First-principles data

compound; symmetry; system; method; V_0 (PBEsol) [Å3/atom]; E_form at the PBEsol level [eV per atom]
Os3CuAl6; P4/mmm, No. 123; compare: mixture; PBEsol; 13.56; -0.455